Crystal, Space group, System, Method, Remark, Result
InBAsSb, P4/mmm, -, DFT (r2SCAN), -, DOS within ~0.2 eV of E_F 0.468 states/eV per atom; mean Fermi velocity ⟨v_F⟩ 9.871 10⁵ m/s; polycrystalline shear modulus in the Voigt-Reuss-Hill approximation 34.42 GPa; polycrystalline Young's modulus (Hill) 89.64 GPa; elastic stiffness coefficient c11 154.6 GPa; elastic stiffness coefficient c12 74.02 GPa
In3Ge, I4/mmm, on the lattice of In3Sn, hybrid DFT (HSE06), doubtful: it relaxed to a cell whose proportions differ from the given one's by over 8%, DOS within ~0.2 eV of E_F 0.431 states/eV per atom; mean Fermi velocity ⟨v_F⟩ 10.02 10⁵ m/s
Y3Rh2PdIn3, "P-62m, no. 189", "(10-10) slab, 6.5 Å thick film", DFT (r2SCAN), -, DOS within ~0.2 eV of E_F 0.661 states/eV per atom
AuGaSn, F-43m, -, hybrid DFT (HSE06), -, DOS within ~0.2 eV of E_F 0.291 states/eV per atom; mean Fermi velocity ⟨v_F⟩ 12.41 10⁵ m/s